{"compound": "body-centered cubic molybdenum", "method": "PBE", "unit cell volume (2 atoms) [Å³]": 31.63, "volume per atom [Å³]": 15.82}
{"compound": "orthorhombic AuInAg", "space_group": "Ima2, No. 46", "method": "r2SCAN", "unit cell volume [Å³]": 235.8, "number of atoms in the cell": 12}
{"compound": "orthorhombic RuSi2", "space_group": "Cmce, No. 64", "method": "r2SCAN", "volume of the conventional unit cell (48 atoms) [Å³]": 668.6}
{"compound": "tetragonal Fr2AsCl5", "space_group": "I4mm, No. 107", "method": "r2SCAN+rVV10", "unit cell volume [Å³]": 559.0, "number of formula units Z": 2, "volume per atom [Å³]": 34.94}
{"compound": "Ga2SbB3N6", "space_group": "P3m1", "method": "PBE", "cell volume (Z = 1) [Å³]": 114.5}
{"compound": "MgVO2", "space_group": "R-3m", "method": "HSE06", "volume of the unit cell (hexagonal axes, 12 atoms) [Å³]": 115.0}
{"compound": "orthorhombic TiY2O5", "method": "r2SCAN", "cell volume [Å³]": 428.5, "number of formula units Z": 4}
{"compound": "Ba2AgIn", "space_group": "P4/mmm", "method": "r2SCAN", "volume of the conventional unit cell [Å³]": 146.4, "number of atoms in the cell": 4, "volume per atom [Å³]": 36.59}
{"compound": "rhombohedral Pd6La2Ge", "space_group": "R-3m, No. 166", "method": "r2SCAN", "unit-cell volume (hexagonal axes, 27 atoms) [Å³]": 514.4, "volume per atom [Å³]": 19.05}
{"compound": "orthorhombic magnesium cobaltite (MgCo2O4)", "space_group": "Cmcm, No. 63", "method": "r2SCAN+rVV10", "conventional cell volume [Å³]": 236.7, "number of formula units Z": 4}
{"compound": "Cd3MgS2Se2", "space_group": "R3m", "method": "r2SCAN", "unit-cell volume (hexagonal axes) [Å³]": 633.8, "number of atoms in the cell": 24}
{"compound": "tetragonal Sc4LuN5", "space_group": "I4/m, No. 87", "method": "PBEsol", "cell volume V (20 atoms) [Å³]": 230.3}
{"compound": "rhombohedral PbLa2CdO6", "space_group": "R3, No. 146", "method": "r2SCAN", "unit cell volume (hexagonal axes, Z = 3) [Å³]": 459.7}
{"compound": "C15 V2Ta", "method": "PET-OMAD-S (machine-learned potential)", "conventional cell volume [Å³]": 350.1, "number of atoms in the cell": 24}
{"compound": "orthorhombic ZnMg2CdSeTe3", "space_group": "Amm2, No. 38", "method": "r2SCAN", "unit cell volume [Å³]": 496.0, "number of formula units Z": 2}
{"compound": "orthorhombic In2BaLiI5", "space_group": "Cmc2_1, No. 36", "method": "r2SCAN+rVV10", "cell volume V [Å³]": 1378, "number of formula units Z": 4}
{"compound": "orthorhombic PdV4", "space_group": "Fmmm, No. 69", "method": "PET-OMat-S (machine-learned potential)", "volume of the unit cell [Å³]": 276.4, "number of atoms in the cell": 20}
{"compound": "orthorhombic Mn2SeTe", "space_group": "Pmmn, No. 59", "method": "r2SCAN", "remark": "not the ground state", "cell volume V [Å³]": 183.1, "number of formula units Z": 2, "volume per atom [Å³]": 22.89}
{"compound": "hexagonal BiInSb", "space_group": "P6_3/mmc, No. 194", "method": "LDA", "volume of the conventional unit cell (Z = 2) [Å³]": 168.6}
{"compound": "trigonal Cd2PCl", "space_group": "P3m1, No. 156", "method": "PBE+D3(BJ)", "conventional cell volume (Z = 1) [Å³]": 111.0}
{"compound": "tetragonal Mn4LuAs2", "space_group": "P4_2/mnm, No. 136", "method": "PBE", "volume of the unit cell (Z = 2) [Å³]": 200.3}
{"compound": "SnGe2O6", "space_group": "C2/c", "method": "r2SCAN", "cell volume V [Å³]": 478.4, "number of atoms in the cell": 36}
{"compound": "RbMn2AsS", "space_group": "Pnma", "method": "r2SCAN+rVV10", "unit cell volume [Å³]": 457.0, "number of atoms in the cell": 20}
{"compound": "orthorhombic ruthenium disulfide (RuS2)", "space_group": "Pnnm, No. 58", "method": "SevenNet-l3i5 (machine-learned potential)", "volume of the unit cell (6 atoms) [Å³]": 92.56}